As measured, unstrained GaN (zinc blende, F-43m) has an electronic permittivity of 5.35 (single crystal, 300 K). As measured, unstrained GaN (zincblende, F-43m) has a refractive index of 2.5 (at 413 nm). Within PBEsol, zinc-blende gallium(III) nitride (+4.5% shear strain between [110] and [001]) is found to have a lowest q = 0 optical phonon frequency ν_opt (minus sign if imaginary) of 519.8 cm⁻¹, an average high-frequency dielectric constant of 5.982 and a mean long-wavelength refractive index of 2.446.
Within HSE06, the (110) face of GdHg (space group Pm-3m) (13.1 Å film) is found to have a net magnetic moment μ of 3.95 Bohr magnetons per atom.
In experiments on AgGaTe2 (I-42d), the density is 6.05 g/cm³ (chalcopyrite, X-ray) and the bulk modulus is 35.7 GPa (chalcopyrite). Within r2SCAN+rVV10, chalcopyrite silver gallium telluride is found to have a modulus of rigidity of 17.5 GPa, an elastic modulus (E) of 46.9 GPa, a Poisson's ratio (μ) of 0.34, a density of 5.96 g/cm3, a bulk modulus under hydrostatic loading of 49.4 GPa and a universal elastic anisotropy index of 0.81.
non-crystalline La0.55Si0.36Y0.09O1.22N0.31 was studied in a learned potential, where its density equals 5.151 g/cm3, its number density equals 66.250 atoms/nm³ and its average cation CN equals 5.876.
Sb4As2SeS2 (space group P1) (P1 order) was studied in PBEsol, where its E_form equals -0.09 eV atom⁻¹.
Within r2SCAN+DMFT at 600 K with a fixed double counting, Ti3CrN (space group Pm-3m) (double counting: fixed, bands: r2scan, kelvin: 600) is found to have a percentage of magnetic-ion-derived states at the poorer edge of the DMFT gap E_g, reported as 0 if E_g is zero or set by a wide band of 0.00 %.
Ta4MoSSe9 (space group R3m) (+2.4% biaxial strain in the (0001) plane) was studied in rev-vdW-DF2, where its electronic density of states near the Fermi level (within about 0.4 eV) equals 0.559 states/eV per atom.
Within r²SCAN, yttrium trifluoride (YF3) (space group P63/m) is found to have an electric field gradient V_zz at Y of -2.29 ×10²¹ V/m², a (V_xx − V_yy)/V_zz at the Y site of 0.00, an electric field gradient V_zz at F of -3.42 ×10²¹ V/m² and a (V_xx − V_yy)/V_zz at the F site of 0.36.
SnZrI5Cl (space group P1) was studied in CAM-B3LYP, where its bulk elastic modulus equals 5 GPa.
Within r2SCAN with spin–orbit coupling, C18H26MgN8O10S2 (space group P-1) is found to have a valence-band spin splitting of 0.00 meV, a spin-splitting coefficient α_VB of 0.00 eV Å, a spin-splitting energy ΔE (CB) of 0.00 meV and a coefficient α of the linear-in-k spin splitting in the conduction band of 0.00 eV Å.
When ZnS (F-43m) is measured, the band gap is 3.54 eV (zincblende, 300 K, direct). zinc-blende ZnS (space group F-43m) was studied in r²SCAN, where its computed VBM–CBM gap equals 2.70 eV.
Within r2SCAN+rVV10, non-crystalline Zn0.67Sn0.33O1.33 (remark: a learned potential made the glass) is found to have a density of 6.11 g/cm3.